[DFT (r2SCAN)] MgHCl (P63/mmc), +2.25% biaxial strain in the (11-20) plane: out-of-plane strain normal to (11-20) = -2.561 %